We ran DFT (r2SCAN) on a (010) slab of NaScHfO₄ (Pmc2₁, no. 26) and found that its E_vac − E_VBM is 6.41 eV.
When a (010) slab of Pb₃CdSSe₃ (Cm, no. 8) (4.2 Å film) is calculated with DFT (r2SCAN), the E_vac − E_VBM is 5.09 eV.